Simulation summary

r2SCAN run on Y3Al in Pm-3m (remark: metallic, and in good metals electrons carry most of the heat) finished: electronic thermal conductivity by Wiedemann Franz at 300 K = 12 W/(m K), bulk over shear modulus = 1.51, longitudinal sound speed = 4.56 km/s, transverse sound speed = 2.71 km/s, mean sound speed = 3.00 km/s, Debye temperature = 295 K, minimum lattice thermal conductivity = 0.61 W/(m K)